Calculated properties

We ran r2SCAN on Y3TaPt12 (P4/mmm) and found that its reflectance (450 nm) is 62 %, its reflectance (550 nm) is 60 %, its reflectance (633 nm) is 56 % and its reflectance (650 nm) is 55 %.
We ran HSE06 with spin–orbit coupling on the interface of AlxGa1−xN (x = 0.125) with AlxGa1−xN (x = 0.625), strained to AlN (0001) and found that its electron barrier from the first layer into the second is 0.629 eV, its theoretical first layer's gap is 3.584 eV and its theoretical second layer's gap is 4.692 eV.
We ran r2SCAN+rVV10 shifted to the HSE06 gap on RbKAuP (P21/m) and found that its refractive index at 589 nm (at 35° from a) is 2.51, its refractive index at 589 nm (at 51° from c) is 3.24 and its refractive index at 589 nm (along b) is 3.53.
When ordered Ba0.25Sr0.75O2 (Pmm2) is calculated with HSE06, the theoretical band gap is 4.16 eV.
When MgRh2Ir (Cmmm) is calculated with r2SCAN, the interband ε2 (3 eV) is 11 and the interband ε2 (5 eV) is 6.0.
When Sr3In4Ge4 (Immm) is calculated with r2SCAN, the mean Bader basin volume (Sr) is 20.9 Å³, the mean Bader basin volume (In) is 27.1 Å³ and the mean Bader basin volume (Ge) is 31.1 Å³.
We ran r2SCAN on Sr2Ag4InAl3 (P-4m2) and found that its width of hyperbolic range is 0.00 eV and its mean interband ε2 from 800 to 2500 nm is 34.
When Ta8Rh (I4/mmm) is calculated with PBEsol with spin–orbit coupling, the resistivity at 300 K is 21.0 μΩ cm.
When LiSr3AlSb2Se2 (P21/c) is calculated with r2SCAN, the electronic permittivity by r2SCAN is 6.75.
When Aurivillius-phase BaBi2Ta2O9 (I4/mmm) is calculated with r2SCAN shifted to the HSE06 gap, the refractive index at long wavelengths is 2.26, the electronic permittivity is 5.12, the refractive index at 589 nm is 2.33, the birefringence at long wavelengths is 0.050, the birefringence at 589 nm is 0.055 and the Abbe number is 25.
We ran SevenNet-0 (machine-learned potential) on MgMnSi (P4/nmm) (remark: doubtful: it relaxed to a cell whose proportions differ from the given one's by over 8%) and found that its volume is 15.4 Å³ per atom.
When Y2Ni2In3 (C2/m) is calculated with r2SCAN, the states at the Fermi level is 0.80 per eV per atom.
When pyrochlore Hg2Ni2OF6 is calculated with r2SCAN+U, the electrons per atom (filled shells, Hg 5d) is 9.9, the band centre from the valence band top (filled shells, Hg 5d) is -4.65 eV, the electrons per atom (filled shells, Ni 3d) is 8.1, the band centre from the valence band top (filled shells, Ni 3d) is -1.95 eV, the electrons per atom (filled shells, O 2p) is 5.1 and the band centre from the valence band top (filled shells, O 2p) is -2.69 eV.
When defect antifluorite Li6CoO4 is calculated with r2SCAN+U, the gap slope with pressure is -7.0 meV/GPa, the theoretical gap slope with log volume is 0.66 eV, the theoretical least direct gap slope with log volume is 0.66 eV, the log moment slope with log volume is 0.03 and the hydrostatic bulk modulus is 94.4 GPa.
We ran HSE06 on KUVCl6 (P-31c) and found that its sizes of the largest moments within atomic spheres (U) is 2.72 μB and its sizes of the largest moments within atomic spheres (V) is 2.51 μB.
When glassy SiSe (atomic ratio Si:Se = 17:83) is calculated with a learned potential, the density is 3.599 g/cm³, the number density is 30.817 atoms/nm³ and the mean coordination is 2.342.